DFT results

When C8H8ClNO6 (P-1) is calculated with r²SCAN+rVV10, the electron band mass is 3.30 mₑ.
We ran SCAN+rVV10 on C10H6Cl2N2S2 (P-1) (at 2 GPa) and found that its electron band mass is 0.80 mₑ.
We ran r²SCAN+rVV10 on Bi$_{2}$Sn$_{3}$S$_{6}$ (C2/m, #12) and found that its electron band mass is 0.25 mₑ.
We ran r²SCAN+U on Cu$_{3}$FeCmTi$_{3}$O$_{12}$ (R$\bar{3}$, #148) and found that its electron band mass is 1.50 mₑ.
When Ca$_{4}$GeBr$_{4}$ (C2/m, #12) is calculated with r²SCAN+rVV10, the electron band mass is 0.51 mₑ.
When C$_{16}$H$_{30}$NiO$_{6}$ (P$\bar{1}$, #2) is calculated with r²SCAN+rVV10, the electron band mass is 18.00 mₑ.
When LiBiP2O7 (P21) is calculated with r²SCAN, the electron band mass is 2.00 mₑ.
When SrGeS$_{2}$ (C2/m, #12) is calculated with r²SCAN+rVV10, the electron band mass is 0.21 mₑ.
We ran r²SCAN+rVV10 on C$_{10}$H$_{7}$FN$_{2}$O$_{2}$ (P2$_{1}$, #4) and found that its electron band mass is 5.80 mₑ.
When CaPS3 (R-3) is calculated with r²SCAN+D3(BJ), the electron band mass is 0.91 mₑ.
We ran r²SCAN on Ba$_{3}$Sc$_{2}$PuO$_{9}$ (P$\bar{3}$m1, #164) and found that its electron band mass is 18.00 mₑ.
We ran r²SCAN on Li$_{4}$BiInO$_{6}$ (C2, #5) and found that its electron band mass is 0.53 mₑ.
We ran r²SCAN on wurtzite-derived CdGeN$_{2}$ and found that its electron band mass is 0.16 mₑ.
We ran r²SCAN+rVV10 on cubic Cs2KZrCl6 (Fm-3m, no. 225) and found that its electron band mass is 2.60 mₑ.
When CsDyZnTe$_{3}$ (Cmcm, #63) is calculated with r²SCAN+rVV10, the electron band mass is 0.52 mₑ.
We ran mTASK on CsNa$_{2}$TaS$_{4}$ (I$\bar{4}$2m, #121) and found that its electron band mass is 1.50 mₑ.
When BaB$_{2}$Se$_{6}$ (Cmce, #64) is calculated with r²SCAN, the electron band mass is 1.40 mₑ.
We ran r²SCAN+rVV10 on Tl$_{2}$CuPa$_{2}$S$_{6}$ (C2/m, #12) and found that its electron band mass is 5.20 mₑ.
We ran HSE06 on HfZrRh$_{2}$P$_{2}$ (R3m, #160) and found that its electron band mass is 0.31 mₑ.
We ran r²SCAN+rVV10 on Na$_{2}$LiSrBr$_{5}$ (Cmc2$_{1}$, #36) and found that its electron band mass is 0.37 mₑ.
When Cs$_{2}$TlRhBr$_{6}$ (Fm$\bar{3}$m, #225) is calculated with r²SCAN+rVV10, the electron band mass is 0.44 mₑ.
When double perovskite Sr$_{2}$AlNbO$_{6}$ (+1.2% uniaxial strain along [111]) is calculated with GGA-PBEsol (remark: doubtful: the result may have an error that comes from the set-up or the analysis), the electron band mass is 0.86 mₑ.
When C$_{12}$H$_{9}$GdN$_{2}$O$_{8}$ (Cc, #9) is calculated with r²SCAN+rVV10, the electron band mass is 4.30 mₑ.
When ScSiO (R$\bar{3}$m, #166) is calculated with TM (remark: doubtful: the gap is so narrow that the bands may be inverted), the electron band mass is 0.81 mₑ.